Calculated properties

formula	space group	functional	result
AgCr₂KO₇	Pnma	DFT (r2SCAN)	field gradient Vzz (K) -1.27 ×10²¹ V/m²; field gradient's asymmetry (K) 0.72; quadrupole coupling size (K) 1.85 MHz; highest NQR line (K) 1.00 MHz; field gradient Vzz (Ag) 6.69 ×10²¹ V/m²; field gradient's asymmetry (Ag) 0.28
As₂Se₃	P3̄1c	r2SCAN+rVV10	field gradient Vzz (Se) -14.7 ×10²¹ V/m²; field gradient's asymmetry (Se) 0.93
Ta2NiIr	P4/mmm	DFT (r2SCAN)	field gradient Vzz (Ta) -6.67 ×10²¹ V/m²; quadrupole coupling size (Ta) 511 MHz; highest NQR line (Ta) 108 MHz; field gradient Vzz (Ni) -3.91 ×10²¹ V/m²; field gradient's asymmetry (Ni) 0.00
ordered Mg₀.₅Hg₀.₅SnP₂	I4̄	r2SCAN+rVV10	field gradient Vzz (Mg) 0.42 ×10²¹ V/m²; field gradient's asymmetry (Mg) 0.00; quadrupole coupling size (Mg) 2.00 MHz; highest NQR line (Mg) 0.600 MHz; field gradient Vzz (P) -7.26 ×10²¹ V/m²; field gradient's asymmetry (P) 0.56
AuGa₃La₂Pd₄	P4̄m2	DFT (r2SCAN)	field gradient Vzz (La) -3.74 ×10²¹ V/m²; field gradient's asymmetry (La) 0.48; quadrupole coupling size (La) 18.7 MHz; highest NQR line (La) 3.90 MHz
Br₄HK₅	I4/mmm	r2SCAN+rVV10	field gradient Vzz (H) 0.039 ×10²¹ V/m²; field gradient's asymmetry (H) 0.00; quadrupole coupling size (H) 0.0027 MHz; highest NQR line (H) 0.002 MHz
CuInS₃Ti	P2₁/m	DFT (r2SCAN)	field gradient Vzz (Cu) 1.88 ×10²¹ V/m²; field gradient's asymmetry (Cu) 0.26; quadrupole coupling size (Cu) 10.0 MHz; highest NQR line (Cu) 5.06 MHz; field gradient Vzz (In) 3.43 ×10²¹ V/m²; field gradient's asymmetry (In) 0.63
C15H15F3O	P21	r2SCAN+rVV10	field gradient Vzz (O) 16.4 ×10²¹ V/m²; field gradient's asymmetry (O) 0.94; quadrupole coupling size (O) 10.2 MHz; highest NQR line (O) 2.72 MHz
Mg12Ag6Al	R-3	DFT (r2SCAN)	field gradient Vzz (Al) 0.62 ×10²¹ V/m²; field gradient's asymmetry (Al) 0.00; quadrupole coupling size (Al) 2.20 MHz; highest NQR line (Al) 0.660 MHz
Ag₂InS₄Zn	I4̄	DFT (r2SCAN)	field gradient Vzz (Zn) 0.08 ×10²¹ V/m²; field gradient's asymmetry (Zn) 0.00; quadrupole coupling size (Zn) 0.236 MHz; highest NQR line (Zn) 0.071 MHz; field gradient Vzz (In) -0.41 ×10²¹ V/m²; field gradient's asymmetry (In) 0.00
Ce₂Hf₂O₅S₂	I4/mmm	DFT (r2SCAN)	field gradient Vzz (Hf) 11.9 ×10²¹ V/m²; field gradient's asymmetry (Hf) 0.04; quadrupole coupling size (Hf) 972 MHz; highest NQR line (Hf) 208 MHz; field gradient Vzz (S) 0.35 ×10²¹ V/m²; field gradient's asymmetry (S) 0.45
CrFe₅Ta₆	Cmmm	DFT (r2SCAN)	field gradient Vzz (Cr) -0.22 ×10²¹ V/m²; field gradient's asymmetry (Cr) 0.72; quadrupole coupling size (Cr) 0.793 MHz; highest NQR line (Cr) 0.429 MHz
ScIrSb	Pnma	DFT (r2SCAN)	field gradient Vzz (Sc) -0.28 ×10²¹ V/m²; field gradient's asymmetry (Sc) 0.25; quadrupole coupling size (Sc) 1.50 MHz; highest NQR line (Sc) 0.320 MHz; field gradient Vzz (Sb) 8.66 ×10²¹ V/m²; field gradient's asymmetry (Sb) 0.31
La3IrPd	P-1	DFT (r2SCAN)	field gradient Vzz (Pd) 9.45 ×10²¹ V/m²; field gradient's asymmetry (Pd) 0.58; quadrupole coupling size (Pd) 151 MHz; highest NQR line (Pd) 42.7 MHz
BiInTe₃	P2₁/m	r2SCAN+rVV10	field gradient Vzz (Bi) 5.27 ×10²¹ V/m²; field gradient's asymmetry (Bi) 0.70; quadrupole coupling size (Bi) 53.8 MHz; highest NQR line (Bi) 8.60 MHz; field gradient Vzz (In) -9.33 ×10²¹ V/m²; field gradient's asymmetry (In) 0.33
Ga3HfCl7	Cm	r2SCAN+rVV10	field gradient Vzz (Hf) 1.77 ×10²¹ V/m²; field gradient's asymmetry (Hf) 0.93; quadrupole coupling size (Hf) 144 MHz; highest NQR line (Hf) 28.0 MHz